Computed values

Zr4NbFe5 [#123]
functional: r2SCAN
bulk modulus K: 141 GPa

Ho10Mn13C18 [#217]
functional: r2SCAN
bulk modulus K: 148 GPa

SrPtIn5 [#123]
functional: r2SCAN
bulk modulus K: 58 GPa

Rb2CaZn2SeS3 [#8]
functional: PBEsol
bulk modulus K: 32 GPa

Sc5ZnIn3 [#193]
functional: r2SCAN
bulk modulus K: 72 GPa

zinc tin phosphide (ZnSnP2) [#8]
functional: r2SCAN
bulk modulus K: 72 GPa
measured: ZnSnP2 (chalcopyrite, I-42d): bulk modulus = 69.4 GPa (298 K)

ordered Ga0.5Al0.5Bi [#122]
functional: PET-OMat-S (machine-learned potential)
bulk modulus K: 35 GPa

ScTiCo4Al2 [P4/mmm]
functional: r2SCAN
bulk modulus K: 146 GPa

FeIr4CuGa2 [#123]
functional: r2SCAN
bulk modulus K: 255 GPa

NaLa2InTe4 [#10]
functional: B3LYP
bulk modulus K: 25 GPa

CoNiCuAl3 [#156]
functional: EAM (force field)
bulk modulus K: 86 GPa

Sc6TiIn5 [Cmmm]
functional: r2SCAN
bulk modulus K: 74 GPa

CsCrSe2 [#160]
functional: HSE06
bulk modulus K: 45 GPa

TiGaGe [P4/nmm]
functional: r2SCAN
bulk modulus K: 101 GPa

Cs2HgSnTe4 [C2/c]
functional: r2SCAN+rVV10
bulk modulus K: 16 GPa

Mn5NiSn2N2 [#139]
functional: PBEsol
remark: doubtful
bulk modulus K: 140 GPa

MgRh3Al2 [#123]
functional: r2SCAN
bulk modulus K: 177 GPa

Y6InAs2Te3 [#12]
functional: r2SCAN+rVV10
bulk modulus K: 68 GPa

indium titanate (In2TiO5) [#63]
functional: r2SCAN
bulk modulus K: 170 GPa

Tl2BaTe2O8 [#166]
functional: r2SCAN
bulk modulus K: 39 GPa

Ti2WNi [#123]
functional: r2SCAN
bulk modulus K: 181 GPa

BeZnSi2As4 [#82]
functional: r2SCAN
bulk modulus K: 80 GPa

MgB2C2 [#58]
functional: r2SCAN+rVV10
bulk modulus K: 148 GPa

WCo4Al3 [I4/mmm]
functional: PBEsol
bulk modulus K: 209 GPa

Cu2SnS3 [Cc]
functional: r2SCAN
bulk modulus K: 75 GPa

Ca2HgO3 [#166]
functional: PBEsol
bulk modulus K: 90 GPa

HfAu4 [#87]
functional: MACE-MPA-0 (machine-learned potential)
bulk modulus K: 154 GPa

Tm4HgS2 [#63]
functional: r2SCAN
bulk modulus K: 87 GPa

ordered Ge2.5Si1.5C [#160]
functional: PET-MAD-S 1.6 (machine-learned potential)
bulk modulus K: 99 GPa

Mg2FeV4O2(PO4)4(OH)2 [P-1]
functional: r2SCAN+U
bulk modulus K: 134 GPa

Ta4Nb5In [#123]
functional: r2SCAN
bulk modulus K: 174 GPa

Ca2IrRhGa [#5]
functional: PET-MAD-S 1.6 (machine-learned potential)
bulk modulus K: 88 GPa